Calculated properties

Compound  Symmetry  System  Method  Magnetic moment [μB/atom]
Co3Pt  I4/mmm  -1.5% uniaxial strain along [001]  BEEF-vdW  1.38